Calculated properties

PtAg3 [R-3m] | DFT (r2SCAN) | L* (CIELAB colour) 86 | CIELAB a* 0.00 | b* (CIELAB color) 16 | C*ab 16
ScMo2 [Fd-3m] | DFT (r2SCAN) | L* (CIELAB colour) 85 | CIELAB a* -2 | b* (CIELAB color) 4 | C*ab 5
RhPt2Bi4 [C2/m] | DFT (r2SCAN) | L* (CIELAB colour) 82 | CIELAB a* 1 | b* (CIELAB color) 3 | C*ab 3
Ta2PtCu [Pmm2] | DFT (r2SCAN) | L* (CIELAB colour) 76 | CIELAB a* 2 | b* (CIELAB color) -2 | C*ab 3
MnAuZn4 [P6/mmm] | DFT (r2SCAN) | L* (CIELAB colour) 83 | CIELAB a* -2 | b* (CIELAB color) -1 | C*ab 3
Ni5RhIn3Sn3 [Pmm2] | DFT (r2SCAN) | L* (CIELAB colour) 77 | CIELAB a* 3 | b* (CIELAB color) 13 | C*ab 13
ZrCu2Al2 [P4/nmm] | DFT (r2SCAN) | L* (CIELAB colour) 73 | CIELAB a* 1 | b* (CIELAB color) 0.00 | C*ab 1
Mn2Fe [Cmcm] | DFT (r2SCAN) | L* (CIELAB colour) 78 | CIELAB a* 3 | b* (CIELAB color) 3 | C*ab 4
Ba2Sr6IrPt [Fm-3m] | DFT (r2SCAN) | L* (CIELAB colour) 76 | CIELAB a* -9 | b* (CIELAB color) 3 | C*ab 9
Sc3Sb2Te [P6_3/mmc] | r²SCAN+rVV10 | L* (CIELAB colour) 69 | CIELAB a* -3 | b* (CIELAB color) -3 | C*ab 4
TaRh2 [I4_1/amd] | DFT (r2SCAN) | L* (CIELAB colour) 83 | CIELAB a* 1 | b* (CIELAB color) 2 | C*ab 2
Ca2Pd4Sn3Bi [P-4m2] | DFT (r2SCAN) | L* (CIELAB colour) 82 | CIELAB a* 1 | b* (CIELAB color) 26 | C*ab 26